{"formula": "CoV5", "sg": "Cmmm", "xc": "DFT-r2SCAN", "reflectivity for light of wavelength 450 nm [%]": 54, "reflectivity for light of wavelength 550 nm [%]": 58, "reflectivity for light of wavelength 633 nm [%]": 61, "reflectivity for light of wavelength 650 nm [%]": 62}
{"formula": "Cs2CdBeAu2Te4", "sg": "C222", "xc": "r²SCANh", "computed direct band gap [eV]": 3.01, "calculated density [g/cm^3]": 6.03}